Computed values

Task: estimate the WC result for antiperovskite tetracobalt nitride.
Answer: volume of the unit cell 50.15 Å³ and number of formula units Z 1

Q: What does PET-OMat-S (machine-learned potential) give for Pd$_2$GeSi [Pm]?
A: The volume of the unit cell is 253.6 Å³ and the number of formula units Z is 4.

Task: estimate the r2SCAN0 result for Hf$_7$LuO$_{16}$ [Fm$\bar{3}$m].
Answer: volume of the unit cell 1040 Å³ and number of atoms in the cell 96

Q: What does DFT-r2SCAN give for tantalum arsenide (TaAs) [I4$_1$md]?
A: The volume of the unit cell (Z = 4) is 139.2 Å³ and the volume per atom is 17.40 Å³.

Q: What does DFT-PBEsol give for Sb2WO6 [Aea2]?
A: The volume of the unit cell (Z = 4) is 486.3 Å³.

Task: estimate the DFT (LDA) result for AuCaSi [P4/nmm].
Answer: volume of the unit cell (Z = 2) 123.5 Å³

Task: estimate the DFT-r2SCAN result for Sc$_6$CaSe$_8$ [Fm$\bar{3}$m].
Answer: volume of the unit cell 1311 Å³ and number of formula units Z 4

Q: What does DFT-r2SCAN give for In$_3$Pd$_4$CaBa$_2$ [P$\bar{4}$m2]?
A: The volume of the unit cell is 256.5 Å³, the number of formula units Z is 1 and the volume per atom is 25.65 Å³.

Q: What does PET-OMat-S (machine-learned potential) give for LaNiGa2 [Cmmm]?
A: The volume of the unit cell (Z = 4) is 320.5 Å³.

Q: What does r2SCAN+D3(BJ) give for Al$_4$Ga$_2$P$_3$Sb$_3$ [Pm]?
A: The volume of the unit cell is 291.1 Å³ and the number of atoms in the cell is 12.

Task: estimate the DFT-PBEsol result for GaYCO [P6$_3$mc].
Answer: volume of the unit cell (8 atoms) 107.6 Å³

Q: What does EAM (force field) give for NiPtFe [Imm2]?
A: The volume of the unit cell is 71.57 Å³ and the number of atoms in the cell is 6.

Q: What does DFT (LDA) give for MnP-type SnPd?
A: The volume of the unit cell (Z = 4) is 149.5 Å³.

Q: What does HSE06+D3 give for NbBrCl [R$\bar{3}$]?
A: The volume of the unit cell (hexagonal axes, Z = 18) is 1213 Å³ and the volume per atom is 22.47 Å³.

Q: What does SevenNet-0 (machine-learned potential) give for CoLi$_2$GeO$_4$ [P2/m]?
A: The volume of the unit cell is 73.75 Å³ and the number of atoms in the cell is 8.

Task: estimate the DFT-r2SCAN result for Ta$_2$NiCo$_6$Si$_2$ [P3m1].
Answer: volume of the unit cell 131.2 Å³, number of atoms in the cell 11 and volume per atom 11.93 Å³

Q: What does SevenNet-l3i5 (machine-learned potential) give for Zn$_6$ScZrY$_4$ [C2/m]?
A: The volume of the unit cell is 517.4 Å³ and the number of formula units Z is 2.

Q: What does r2SCAN+rVV10 give for Ba2CaPd4Sb3 [P-4m2]?
A: The volume of the unit cell is 245.8 Å³ and the number of atoms in the cell is 10.

Task: estimate the DFT-r2SCAN result for OsEr$_3$Si$_2$ [P6$_3$/mcm].
Answer: volume of the unit cell (12 atoms) 272.9 Å³

Q: What does DFT-PBEsol give for Cr$_2$Mn$_2$NbTa [Imm2]?
A: The volume of the unit cell is 157.2 Å³ and the number of formula units Z is 2.

Task: estimate the DFT-PBE result for Cs2Rh3Te4 [Fmmm].
Answer: volume of the unit cell (36 atoms) 1231 Å³

Task: estimate the DFT-PBE result for CaNi2Ge2 [I4/mmm].
Answer: volume of the unit cell 168.4 Å³ and number of atoms in the cell 10

Task: estimate the DFT-r2SCAN result for ordered PbZn$_3$Se$_2$Te$_{1.5}$S$_{0.5}$ [Fmm2].
Answer: volume of the unit cell 1782 Å³ and number of atoms in the cell 64

Q: What does DFT-r2SCAN give for ReNbO$_4$Cl$_4$ [Cm]?
A: The volume of the unit cell is 433.8 Å³ and the number of atoms in the cell is 20.